r2SCAN+rVV10 run on BeCsSbTe3 (space group P2_1/m) finished: Cs 5p orbital occupancy per atom = 6.0, occupied Cs 5p band center relative to the valence band maximum = -8.98 eV, Sb 5s orbital occupancy per atom = 1.9, occupied Sb 5s band center relative to the valence band maximum = -8.38 eV, Sb 5p orbital occupancy per atom = 2.6, Te 5s orbital occupancy per atom = 1.7
r2SCAN+rVV10 run on C3H4N9O3Rb (space group P-1) finished: Rb 4p orbital occupancy per atom = 6.0, occupied Rb 4p band center relative to the valence band maximum = -7.78 eV, C 2p orbital occupancy per atom = 2.4, occupied C 2p band center relative to the valence band maximum = -5.20 eV, O 2p orbital occupancy per atom = 4.6, occupied O 2p band center relative to the valence band maximum = -3.00 eV
r²SCAN run on CdCsCuF6 (space group Imma) finished: Cs 5p orbital occupancy per atom = 6.0, occupied Cs 5p band center relative to the valence band maximum = -4.99 eV, Cu 3d orbital occupancy per atom = 8.7, occupied Cu 3d band center relative to the valence band maximum = -3.59 eV, Cd 4d orbital occupancy per atom = 9.9, occupied Cd 4d band center relative to the valence band maximum = -5.05 eV
r²SCAN run on copper(II) selenate (space group P2_1/m) finished: Cu 3d orbital occupancy per atom = 9.2, occupied Cu 3d band center relative to the valence band maximum = -2.11 eV, Se 4p orbital occupancy per atom = 1.4, occupied Se 4p band center relative to the valence band maximum = -6.55 eV, O 2p orbital occupancy per atom = 4.9, occupied O 2p band center relative to the valence band maximum = -3.56 eV